Simulation summary

ZnTi3N (space group Pm-3m) | r2SCAN | bulk modulus: 174 GPa
AlGaCaS4 (space group Cmcm) | r2SCAN | bulk modulus: 60 GPa